r2SCAN+U predicts that FeBiO3 (R3m) has a magnetic moment of 0.00 μB/formula unit. r²SCAN predicts that VSiN3 (Cc) has a magnetic moment of 0.00 μB per formula unit. PBEsol gives cubic MnCaO3 (remark: not the ground state) a net moment per formula unit of 3.0 μB. PBE gives Al2BaTeSe6 (P1) a net magnetisation of 0.00 μB per formula unit. r2SCAN+rVV10 predicts that SrNaSb (F-43m) has a total spin moment of 0.00 μB per formula unit. r2SCAN+rVV10 predicts that Ga4GeSb2Te (I-4) has a magnetic moment per formula unit of 0.00 μB. PBEsol predicts that Co6VGe6 (P6/mmm) (remark: another spin order may be lower) has a magnetic moment of 1.12 μB per formula unit. r2SCAN+rVV10 predicts that K3SbO (P-1) has a total spin moment of 0.00 μB/formula unit.